Simulation summary

DFT-r2SCAN run on SrCa6Zn2 in C2/m finished: energy above hull = 41 meV/atom, cohesive energy = 1.99 eV/atom, states at Fermi level = 0.92 per eV per atom, unenhanced Sommerfeld coefficient = 19.62 mJ/(mol K²), density = 2.36 g/cm³
DFT-PBEsol run on CdAlBiTe in R3m finished: lowest optical phonon at the zone centre (negative if imaginary) = 31.04 cm⁻¹, mean linear thermal expansion coefficient at 300 K = 5.500 10⁻⁶/K, mean Grüneisen parameter at 300 K = 0.578, heat capacity at constant pressure at 300 K = 95.44 J/(mol K), entropy at 298.15 K = 172.16 J/(mol K)
r²SCAN+rVV10 run on monoclinic Na₂PaHfTe₄ in P2/m finished: energy above hull = 62 meV/atom, cohesive energy = 4.24 eV/atom, states at Fermi level = 0.43 per eV per atom, unenhanced Sommerfeld coefficient = 8.08 mJ/(mol K²), density = 6.87 g/cm³, formation energy with spin-orbit coupling = -1.006 eV/atom
PBEsol+DMFT run on tetragonal NbIr₅Al₄ in P4/mmm finished: electronic heat capacity coefficient γ = 5.11 mJ/(mol K²)
DFT-r2SCAN run on rhombohedral SrIrZnGa in R3m finished: energy above hull = 41 meV/atom, cohesive energy = 3.79 eV/atom, states at Fermi level = 0.44 per eV per atom, unenhanced Sommerfeld coefficient = 4.12 mJ/(mol K²), density = 7.72 g/cm³, formation energy with spin-orbit coupling = -0.473 eV/atom
r²SCAN+rVV10 run on glassy tin gallium oxide (Ga/(Sn+Ga) = 0.2) (remark: a learned potential made the glass) finished: vibrational entropy at 300 K = 2.32 k_B per atom, zero-point energy = 69.5 meV/atom
DFT-r2SCAN run on Zr5S8 in C2/m finished: energy above hull = 35 meV/atom, cohesive energy = 5.83 eV/atom, states at Fermi level = 0.35 per eV per atom, unenhanced Sommerfeld coefficient = 10.7 mJ/(mol K²), density = 4.20 g/cm³
DFT-r2SCAN run on Zr8Rh3Ag in P4/mmm finished: energy above hull = 0.0 meV/atom, cohesive energy = 5.86 eV/atom, states at Fermi level = 0.65 per eV per atom, unenhanced Sommerfeld coefficient = 18.4 mJ/(mol K²), density = 8.01 g/cm³
DFT-r2SCAN run on rhombohedral LiTaF₆ in R3̄ finished: isochoric heat capacity (50 K) = 40.0 J/(mol K), isochoric heat capacity (100 K) = 84.8 J/(mol K), isochoric heat capacity (200 K) = 136.8 J/(mol K), isochoric heat capacity (298 K) = 162.4 J/(mol K), isochoric heat capacity (600 K) = 188.0 J/(mol K), isochoric heat capacity (1000 K) = 195.2 J/(mol K)
DFT-r2SCAN run on tetragonal Mn₂FePt in I4̄m2 finished: energy above hull = 99 meV/atom, cohesive energy = 4.53 eV/atom, states at Fermi level = 0.51 per eV per atom, unenhanced Sommerfeld coefficient = 4.84 mJ/(mol K²), density = 10.86 g/cm³, formation energy with spin-orbit coupling = -0.327 eV/atom
r²SCAN, harmonic run on MnFeB2 in Amm2 finished: ratio of the lowest phonon gap's upper edge to its lower (1 if there is no gap) by r2SCAN = 1.39, zero-point energy by r2SCAN = 78.9 meV per atom, vibrational entropy at 298 K by r2SCAN = 57.2 J/(mol K)
PBEsol+DMFT run on rhombohedral Lu₃CoO in R3̄c finished: electronic heat capacity coefficient γ = 12.895 mJ/(mol K²)
DFT-r2SCAN run on orthorhombic ordered Cs₀.₇₅Na₀.₂₅Pb in Cmcm finished: isochoric heat capacity (50 K) = 37.4 J/(mol K), isochoric heat capacity (100 K) = 45.6 J/(mol K), isochoric heat capacity (200 K) = 48.6 J/(mol K), isochoric heat capacity (298 K) = 49.4 J/(mol K), isochoric heat capacity (600 K) = 49.8 J/(mol K), isochoric heat capacity (1000 K) = 49.8 J/(mol K)
DFT-r2SCAN run on hexagonal Mn₄AuSiC₂ in P6̄m2 finished: energy above hull = 158 meV/atom, cohesive energy = 4.63 eV/atom, states at Fermi level = 0.35 per eV per atom, unenhanced Sommerfeld coefficient = 6.64 mJ/(mol K²), density = 8.57 g/cm³, formation energy with spin-orbit coupling = -0.108 eV/atom
r²SCAN+U+rVV10 run on tetragonal VMoO₅ in P4/n finished: static bulk modulus = 33 GPa, bulk modulus at 0 K = 31 GPa, bulk modulus at 300 K = 27 GPa, heat capacity at constant pressure at 300 K = 128.1 J/(mol K), specific heat at 300 K = 0.564 J/(g K)
DFT-r2SCAN run on monoclinic La₂RuCu₃ in Cm finished: energy above hull = 63 meV/atom, cohesive energy = 4.44 eV/atom, states at Fermi level = 0.42 per eV per atom, unenhanced Sommerfeld coefficient = 5.88 mJ/(mol K²), density = 7.94 g/cm³
DFT-r2SCAN run on orthorhombic MnRu₃Al₂ in Cmmm finished: energy above hull = 20 meV/atom, cohesive energy = 5.43 eV/atom, states at Fermi level = 0.51 per eV per atom, unenhanced Sommerfeld coefficient = 7.14 mJ/(mol K²), density = 8.60 g/cm³
DFT-r2SCAN run on orthorhombic Ru₂Si in Pnma finished: energy above hull = 39 meV/atom, cohesive energy = 6.15 eV/atom, states at Fermi level = 0.73 per eV per atom, unenhanced Sommerfeld coefficient = 5.13 mJ/(mol K²), density = 9.81 g/cm³; vs lab value: density 9.75 g/cm³ (orthorhombic)
DFT-r2SCAN run on PrZn2Al2 in I4/mmm finished: isochoric heat capacity (50 K) = 32.5 J/(mol K), isochoric heat capacity (100 K) = 75.0 J/(mol K), isochoric heat capacity (200 K) = 107.5 J/(mol K), isochoric heat capacity (298 K) = 116.0 J/(mol K), isochoric heat capacity (600 K) = 122.5 J/(mol K), isochoric heat capacity (1000 K) = 124.0 J/(mol K)
PBEsol+DMFT run on orthorhombic VWO₄ in Pmn2₁ finished: electronic heat capacity coefficient γ = 22.404 mJ/(mol K²)
DFT-r2SCAN run on AuZr4S8 in F-43m finished: energy above hull = 70 meV/atom, cohesive energy = 5.42 eV/atom, states at Fermi level = 0.31 per eV per atom, unenhanced Sommerfeld coefficient = 9.4 mJ/(mol K²), density = 4.57 g/cm³, formation energy with spin-orbit coupling = -1.584 eV/atom
DFT-r2SCAN run on orthorhombic La₂Mg₄IrAg in Amm2 finished: energy above hull = 9 meV/atom, cohesive energy = 3.45 eV/atom, states at Fermi level = 0.50 per eV per atom, unenhanced Sommerfeld coefficient = 9.44 mJ/(mol K²), density = 5.83 g/cm³, formation energy with spin-orbit coupling = -0.358 eV/atom
DFT-r2SCAN run on monoclinic Ca₃Ag₇Zn₄ in C2/m finished: energy above hull = 16 meV/atom, cohesive energy = 2.53 eV/atom, states at Fermi level = 0.40 per eV per atom, unenhanced Sommerfeld coefficient = 13.0 mJ/(mol K²), density = 6.74 g/cm³
PBEsol+DMFT run on hexagonal Y₃RuIn₃Ge₂ in P6̄2m, (101̄0) surface plane, 6.3-Å-thick slab finished: electronic heat capacity coefficient γ = 12.420 mJ/(mol K²)
PBEsol+DMFT run on orthorhombic Co₄Pd₃Ni in Immm finished: electronic heat capacity coefficient γ = 241.28 mJ/(mol K²)
DFT-r2SCAN run on doubly substituted Cu₃Sn (Cu → Pd at 6 of 30 Cu sites, Sn → In at 2 of 10 Sn sites) finished: volume change on forming from the elements = -9.62 %, heat of formation = -0.130 eV/atom, energy above competing phases = 0.061 eV/atom
DFT-r2SCAN run on tetragonal Ti₃MnIr₄ in P4/mmm finished: energy above hull = 49 meV/atom, cohesive energy = 6.54 eV/atom, states at Fermi level = 0.69 per eV per atom, unenhanced Sommerfeld coefficient = 12.96 mJ/(mol K²), density = 13.61 g/cm³, formation energy with spin-orbit coupling = -0.808 eV/atom
r²SCAN+DMFT at 600 K with a fixed double counting run on orthorhombic Ni₂CoSe₆ in Pbca, double counting: fixed, bands: r2scan, kelvin: 600 finished: magnetic ions' share of the states at the poorer edge of the gap by DMFT, taken as 0 if there is no gap or a wide band sets it = 0.00 %, electronic heat capacity coefficient by DMFT = 32.4 mJ/(mol K²)
DFT-r2SCAN run on YFeBC in P4/nmm finished: energy above hull = 61 meV/atom, cohesive energy = 6.05 eV/atom, states at Fermi level = 0.43 per eV per atom, unenhanced Sommerfeld coefficient = 4.08 mJ/(mol K²), density = 5.55 g/cm³
PBEsol+DMFT run on trigonal Ti₂N in P3̄m1, fixed Hf₂N cell finished: electronic heat capacity coefficient γ = 8.196 mJ/(mol K²)
PBEsol+DMFT run on orthorhombic NbIrCo₂ in Amm2, uniaxial strain ε = -2% along [010] finished: electronic heat capacity coefficient γ = 10.608 mJ/(mol K²)
DFT-r2SCAN run on tetragonal RbK₂Cu₂F₇ in I4/mmm finished: energy above hull = 27 meV/atom, cohesive energy = 3.82 eV/atom, states at Fermi level = 0.16 per eV per atom, unenhanced Sommerfeld coefficient = 4.6 mJ/(mol K²), density = 4.04 g/cm³